Computed values

crystal	functional	remark	result
PbZr0.25Ge0.75O3/PbTiO3 on PbTiO3(001)	a dielectric-dependent hybrid+SOC	this method failed a lab check: barrier for electrons	electron barrier from the first layer into the second -0.405 eV
interface of GaAsSb (Sb fraction 0.3125) with InAlAs (In fraction 0.625), strained to InP (001)	HSE06+SOC	-	electron barrier from the first layer into the second 0.034 eV; hole barrier from the first layer into the second 0.486 eV; calculated first layer's gap 0.628 eV; calculated second layer's gap 1.149 eV